{"formula": "Cs2Y2PaSe6", "sg": "C2/m", "case": "at 600 kelvin", "xc": "r2SCAN+rVV10", "median free path (heat carriers) [nm]": 7.5, "median speed (heat carriers) [km/s]": 1.7, "median lifetime (heat carriers) [ps]": 4.7}
{"formula": "MnHfSnO6", "sg": "P42nm", "case": "at 600 kelvin", "xc": "r2SCAN+U", "median free path (heat carriers) [nm]": 29, "median speed (heat carriers) [km/s]": 3.2, "median lifetime (heat carriers) [ps]": 8.1}